DFT results

CsSmTe₂ [P6₃/mmc] was studied in r2SCAN+rVV10 (remark: 4f moments left out), where its magnetic moment equals 0.00 μB/formula unit.
Within DFT (r2SCAN), Na₂Be₂AsP [Pmmn] is found to have a total spin moment of 0.00 μB/formula unit.
Cs3Ag2F7 [I4/mmm] was studied in DFT (r2SCAN), where its net moment per formula unit equals 0.00 μB.
Within DFT (r2SCAN), Ta₂NbFe₈Al [P3m1] is found to have a magnetic moment of 15.91 μB per formula unit.
Within DFT (PBEsol), Fe₂Pd₅Pt [I4/mmm] (remark: another spin order may be lower) is found to have a magnetic moment of 8.58 μB/formula unit.
Within DFT (r2SCAN), PdCo₈ [I4/mmm] is found to have a total spin moment of 15.24 μB per formula unit.
LiPt4Zn3 [P4/mmm] was studied in DFT (r2SCAN), where its net moment equals 0.00 μB per formula unit.
Within HSE06+D3, SbClF2 [Cm] is found to have a net moment of 0.00 μB per formula unit.
KMnSe₂ [I4̄m2] was studied in vdW-DF-cx, where its total spin moment per formula unit equals 4.0 μB.
Sc2Co2Ga [Immm] was studied in DFT (r2SCAN), where its total magnetic moment per formula unit equals 0.00 μB.
Within DFT (r2SCAN), Mn₃Zn₂Ga [P3̄m1] (remark: the magnetic order is undecided) is found to have a total spin moment of 3.38 μB per formula unit.
Within r2SCAN+U, CsCuCrF₆ [Imma] is found to have a total magnetic moment of 0.00 μB/formula unit.
Within DFT (r2SCAN), Rh₃F₄ [Pm3̄n] (remark: the magnetic order is undecided) is found to have a net magnetic moment of 0.00 μB/formula unit.
Sc6AsS3 [P21/m] was studied in DFT (r2SCAN), where its net moment equals 0.00 μB per formula unit.
Fe₂AlGe [I4/mmm] was studied in DFT (PBEsol), where its total spin moment equals 0.23 μB per formula unit.
Within DFT (PBEsol), Sr₂TiRuO₆ [I4/mmm] (remark: another spin order may be lower) is found to have a total spin moment per formula unit of 1.98 μB.